Simulation summary

We ran DFT (r2SCAN) on chalcopyrite GaAgTe₂ (shear strain of +1.2% between the [100] and [001] directions) (remark: without LO-TO splitting) and found that its highest Γ-point phonon frequency is 201 cm⁻¹.
We ran hybrid DFT (HSE06) on a slab cut parallel to the (001) plane of Rh₂CoTe₄ (roughly 12 angstroms thick, using the ordered phase's crystallographic axes, outermost tellurium atoms replaced by selenium) and found that its calculated E_gap is 0.00 eV.